{"formula": "monoclinic PtS10Ti4", "sg": "C2/m", "xc": "r²SCAN+rVV10", "volume of the unit cell (30 atoms) [Å³]": 578.8, "volume per atom [Å³]": 19.29}
{"formula": "Na2HgO2", "sg": "I4/mmm", "xc": "DFT (PBE)", "unit cell volume (10 atoms) [Å³]": 162.4}
{"formula": "rhombohedral CdIn4SSb4", "sg": "R3m", "xc": "DFT (r2SCAN)", "volume of the unit cell (hexagonal axes, 30 atoms) [Å³]": 1002, "volume per atom [Å³]": 33.40}
{"formula": "cubic CrFeGe2", "sg": "Fm-3m", "xc": "MACE-MPA-0 (machine-learned potential)", "unit cell volume [Å³]": 207.1, "number of atoms in the cell": 16}
{"formula": "hexagonal As3Cs2Mo3", "sg": "P-6m2", "xc": "r²SCAN+rVV10", "cell volume V (16 atoms) [Å³]": 444.5}
{"formula": "orthorhombic Ba6Hf5O18Ti", "sg": "Amm2", "xc": "DFT (r2SCAN)", "unit cell volume (Z = 2) [Å³]": 861.6}
{"formula": "trigonal Al3InN6Sc2", "sg": "P-3m1", "xc": "PET-OMAD-S (machine-learned potential)", "volume of the conventional unit cell (Z = 1) [Å³]": 119.4, "volume per atom [Å³]": 9.946}
{"formula": "orthorhombic As39B39GeSi", "sg": "Pmm2", "xc": "hybrid DFT (HSE06)", "conventional cell volume (80 atoms) [Å³]": 1100, "volume per atom [Å³]": 13.75}